DFT results

With r2SCAN, we obtain for zinc-blende beryllium telluride (-0.75% uniaxial strain parallel to [001]) a ρ of 5.014 g/cc, a mean nearest-neighbour distance of 2.449 Å, a minimum first-shell distance around Be of 2.449 Å, a maximum first-shell bond length around beryllium of 2.449 Å and an average lateral strain of 0.211 %. Experiment gives unstrained BeTe (zincblende, F-43m) a density of 5.1 g/cm³.
With r2SCAN+rVV10, we obtain for C7H15BrN2O in P21 a 2p-projected electron count per N site in the occupied bands of 3.0, a centre of gravity of the occupied N 2p states with respect to the top of the valence band of -4.00 eV, a 4p-projected electron count per Br site in the occupied bands of 5.7 and a centre of gravity of the occupied Br 4p states with respect to the top of the valence band of -0.18 eV.
Calculations on HgSnS (mercury tin sulfide) in P3m1 with HSE06+SOC yield a thermoelectric power of the undoped crystal at 300 K with density-of-states scattering of -587 μV/K, a thermoelectric power of the undoped crystal at 600 K with density-of-states scattering of -275 μV/K and a thermoelectric power of the undoped crystal at 900 K with density-of-states scattering of -167 μV/K.
With HSE06+SOC, we obtain for holes in Zn5Te4Se in P3m1 a Seebeck coefficient at 900 K and a carrier concentration of 1e+18 cm⁻³ of 520 μV/K, a Seebeck coefficient at 900 K and a carrier concentration of 1e+19 cm⁻³ of 328 μV/K and a Seebeck coefficient at 900 K and a carrier concentration of 1e+20 cm⁻³ of 175 μV/K.
Calculations on Ga2CdSiAs4 in I-42m with HSE06+D3 yield a formation enthalpy of -0.28 eV atom⁻¹.
Calculations on Rb6AuI3Br2 in C2/m with r2SCAN+rVV10 yield a V/N of 44.3 Å³ per atom.
Calculations on Ge on La's site next to Zr on La's site in hexagonal La2O3 in P-3m1 with HSE06 yield a pair binding energy for (Ge_La–Zr_La)^{2+} from Ge_La^{+} + Zr_La^{+} (positive means attraction) of 0.30 eV and a pair binding energy for (Ge_La–Zr_La)^{2-} from Ge_La^{3-} + Zr_La^{+} (positive means attraction) of 0.81 eV.
With r2SCAN+rVV10, we obtain for Ba6N3HBr2 in P-3m1 a computed energy gap of 1.25 eV.
Calculations on intermetallic TaNbAg in P4/nmm with PBEsol yield a computed energy gap of 0.00 eV.
With HSE06, we obtain for N replacing O in Na2KP3O9 in P-1 (site multiplicity 2, Wyckoff letter i, coordinates 0.15, 0.87, 0.35) a trap level E_t − E_v (0/−) of 2.44 eV and a trap depth E_c − E_t (0/−) of 4.72 eV.
Calculations on a (11-20)-oriented surface of Sr3NiIrO6 (strontium nickel iridium oxide) in R-3c with r2SCAN yield a surface energy of 1.04 J m⁻².
Calculations on Hf2CSe MAX phase with r2SCAN+rVV10 yield a net magnetic moment μ of 0.00 μB/atom.
Calculations on As2S3 in Pnma with strained cells' stresses (r2SCAN+rVV10) yield a longitudinal elastic stiffness given to AMSET of 45 GPa.
Calculations on Be replacing In in indium monoarsenide (InAs) (growth conditions giving the lowest defect formation energy) with r2SCAN+rVV10 with HSE06 band edges yield a formation energy with the Fermi level at midgap of 0.57 eV.
Calculations on tetragonal Si3Ge(112) [diamond structure (110)] deposited on tetragonal CuInS2(110) with r2SCAN+rVV10 yield a work of separation of 2.04 J m⁻², a closest atomic contact across the interface of 2.23 Å and an interface dipole Δ of 0.15 eV.
With LAK, we obtain for K4Au2PBi in Amm2 (+2% uniaxial strain parallel to [100]) (remark: doubtful) a hole effective mass m_h* harmonically averaged over directions of 1.220 m_0.
With r2SCAN+rVV10, we obtain for C7H3OClF2 in P-1 a ratio of bulk to shear moduli (K/G) of 2.20, a longitudinal sound velocity of 3.38 km/s, a S-wave velocity V_S of 1.80 km/s, an average speed of sound of 2.01 km/s, a Debye temperature θ_D of 265 K and a minimum lattice contribution to the thermal conductivity of 0.76 W/(m K).
Calculations on Mg4FeO5 (magnesium iron oxide) in P-1 with r2SCAN+U yield a c_v at 298 K of 0.811 J/(g K).
With r2SCAN with HSE06 band edges, we obtain for Nb replacing Te in Ag2TeS3 in Cc (growth conditions giving the lowest defect formation energy) a defect formation energy at the valence band maximum (q = +1) of 0.33 eV, a defect formation energy at the valence band maximum (q = 0) of 1.32 eV and a defect formation energy at the valence band maximum (q = -1) of 2.74 eV.
With PBEsol, we obtain for intermetallic Sc2NiAg in P4/mmm a DOS near E_F (about ±0.2 eV) of 0.740 states/eV per atom and a Fermi-surface average of v_F of 4.803 10⁵ m/s.
Calculations on Ti3Mn2Co in P4/mmm with r2SCAN yield a reflectance (λ = 450 nm) of 55 %, a reflectance (λ = 550 nm) of 52 %, a reflectance (λ = 633 nm) of 52 % and a reflectance (λ = 650 nm) of 52 %.
Calculations on LaAgSn2Te4 in P2/m with r2SCAN+rVV10 yield a silver electric field gradient (V_zz) of 2.11 ×10²¹ V/m², an asymmetry parameter of the electric field gradient at Ag of 0.12, a lanthanum electric field gradient (V_zz) of -2.44 ×10²¹ V/m², an asymmetry parameter of the electric field gradient at La of 0.20, a La quadrupolar coupling constant C_Q (absolute value) of 12.1 MHz and a highest La NQR frequency of 2.59 MHz.
Calculations on SrPd5Si2 in Immm with r2SCAN yield a Sr 4d PDOS at E_F (states/eV/Sr atom) of 0.35, a Pd 4d PDOS at E_F (states/eV/Pd atom) of 0.24 and a Si 3p PDOS at E_F (states/eV/Si atom) of 0.49.
Calculations on melt-quenched amorphous IGZO (Ga:In:Zn = 50:43:7) with r2SCAN+rVV10 (remark: a learned potential made the glass) yield a harmonic phonon specific heat at 500 K of 0.492 J/(g K) and a harmonic phonon specific heat at 600 K of 0.508 J/(g K).